First-principles data

- YHfPt4Si2 (Amm2): r2SCAN Y 4d projected DOS at the Fermi level (states/eV per Y atom) 0.25, Hf 5d projected DOS at the Fermi level (states/eV per Hf atom) 0.38, Pt 5d projected DOS at the Fermi level (states/eV per Pt atom) 0.20, Si 3p projected DOS at the Fermi level (states/eV per Si atom) 0.27
- Pd2Au5Ga (Pbam, #55): r2SCAN Pd 4d projected DOS at the Fermi level (states/eV per Pd atom) 0.24, Au 5d projected DOS at the Fermi level (states/eV per Au atom) 0.072, Ga 4s projected DOS at the Fermi level (states/eV per Ga atom) 0.12, Ga 4p projected DOS at the Fermi level (states/eV per Ga atom) 0.32
- HfSbS (C2/m, #12): r2SCAN Hf 5d projected DOS at the Fermi level (states/eV per Hf atom) 0.41, Sb 5s projected DOS at the Fermi level (states/eV per Sb atom) 0.044, Sb 5p projected DOS at the Fermi level (states/eV per Sb atom) 0.31, S 3p projected DOS at the Fermi level (states/eV per S atom) 0.079
- hcp Pd: r2SCAN Pd 4d projected DOS at the Fermi level (states/eV per Pd atom) 1.29
- LaLuNi2Si4 (Amm2): r2SCAN La 5d projected DOS at the Fermi level (states/eV per La atom) 0.44, La 4f projected DOS at the Fermi level (states/eV per La atom) 0.080, Lu 5d projected DOS at the Fermi level (states/eV per Lu atom) 0.42, Lu 4f projected DOS at the Fermi level (states/eV per Lu atom) 0.003, Ni 3d projected DOS at the Fermi level (states/eV per Ni atom) 0.33, Si 3p projected DOS at the Fermi level (states/eV per Si atom) 0.20
- Pd2Au3Sn2 (C2/m, #12): r2SCAN Pd 4d projected DOS at the Fermi level (states/eV per Pd atom) 0.21, Au 5d projected DOS at the Fermi level (states/eV per Au atom) 0.088, Sn 5s projected DOS at the Fermi level (states/eV per Sn atom) 0.13, Sn 5p projected DOS at the Fermi level (states/eV per Sn atom) 0.36
- ZnAl (R-3m): r2SCAN Zn 3d projected DOS at the Fermi level (states/eV per Zn atom) 0.011, Al 3p projected DOS at the Fermi level (states/eV per Al atom) 0.23
- CoPd2Pt6 (P-6m2): r2SCAN Co 3d projected DOS at the Fermi level (states/eV per Co atom) 1.17, Pd 4d projected DOS at the Fermi level (states/eV per Pd atom) 1.38, Pt 5d projected DOS at the Fermi level (states/eV per Pt atom) 0.90